At the DFT (PBEsol) level, magnesium metasilicate (MgSiO3) in C2/m shows a cell volume of 200.8 Å³ and a number of formula units Z of 4.